compound  space group  method  result  measured
Sc6Ge2As3Te  C2/m  r²SCAN  absorption of a small sphere in water (400 to 700 nm) 13 μm²/μm³; absorption of a small sphere in water (700 to 1350 nm) 7.6 μm²/μm³  -
Ru(0001)/rutile-structured TiO$_{2}$(101)  -  r²SCAN+rVV10 with HSE06 band edges  electron barrier 0.75 eV  Ru on TiO2 (rutile): Schottky barrier for electrons 0.1 eV (n-type, in air)
orthorhombic Fe3B  Pnma  r²SCAN  bulk modulus 210 GPa  -
LaGa0.25In0.75O3/KNbO3 on LaGa0.25In0.75O3(001)  -  a dielectric-dependent hybrid + SOC  hole barrier from the first layer into the second -0.161 eV; theoretical first layer's gap 4.912 eV; theoretical second layer's gap 2.751 eV  -
rhombohedral AuHfN  R-3m  r²SCAN  interband ε2 (0.5 eV) 0.01; interband ε2 (0.75 eV) 4.5; interband ε2 (1 eV) 13; interband ε2 (1.25 eV) 16; interband ε2 (1.5 eV) 15; interband ε2 (2 eV) 27  -
cubic Nb$_{3}$Pd  Pm-3n  rev-vdW-DF2  formation energy -0.16 eV per atom  -
cubic Ir$_{7}$Pt  Fm-3m  r²SCAN  volume 14.3 Å³ per atom  -
Au5InSb  P4/mmm  r²SCAN  mean Bader basin volume (Au) 20.9 Å³; mean Bader basin volume (In) 15.3 Å³; mean Bader basin volume (Sb) 22.4 Å³  -